| crystal | symmetry | theory | energy above hull (E<sub>hull</sub>) [meV atom⁻¹] | cohesive energy of the solid [eV/atom] | density of states at the Fermi level [per eV per atom] | unrenormalised electronic heat capacity coefficient [mJ/(mol K²)] | ρ [g/cm^3] |
|---|---|---|---|---|---|---|---|
| orthorhombic MgRu<sub>2</sub>Al<sub>10</sub> | Cmcm | r²SCAN | 9 | 4.23 | 0.25 | 7.7 | 3.99 |